First-principles data

La4IrPt in C2/m was studied in DFT (r2SCAN), where its worst-axis ρ0λ equals 30.0 ×10⁻¹⁶ Ω m².
LaHfPt in P4/nmm was studied in DFT (r2SCAN), where its worst-axis ρ0λ equals 16.2 ×10⁻¹⁶ Ω m².
Ca3LaIr8 in P3m1 was studied in DFT (r2SCAN), where its worst-axis ρ0λ equals 16.1 ×10⁻¹⁶ Ω m².
Zr2Rh3Ir3 in Pmmm was studied in DFT (r2SCAN), where its worst-axis ρ0λ equals 8.88 ×10⁻¹⁶ Ω m².
ZrV6Sn4 in R-3m was studied in DFT (r2SCAN), where its worst-axis ρ0λ equals 53.7 ×10⁻¹⁶ Ω m² and its transport spin polarisation equals 17 %.
Sr2CuRhO6 in I4/m was studied in DFT (r2SCAN), where its worst-axis ρ0λ equals 51.0 ×10⁻¹⁶ Ω m² and its transport spin polarisation equals -100 %.
Within DFT (r2SCAN), Nb4GeB2P in P-6m2 is found to have a worst-axis ρ0λ of 26.6 ×10⁻¹⁶ Ω m².
BaCoP in Cmce was studied in DFT (r2SCAN), where its worst-axis ρ0λ equals 86.3 ×10⁻¹⁶ Ω m².